Calculated properties

Q: What does r2SCAN give for MgZn3Se2STe in Pm?
A: The mean distance from Se to its 4 nearest neighbours is 2.498 Å and the mean distance from S to its 4 nearest neighbours is 2.418 Å.

Q: What does HSE06 give for monoclinic ordered Mg0.25Hg0.25Zn0.5Te0.5Se0.5 in C2, #5?
A: The mean distance from Se to its 4 nearest neighbours is 2.565 Å and the mean distance from Te to its 4 nearest neighbours is 2.726 Å.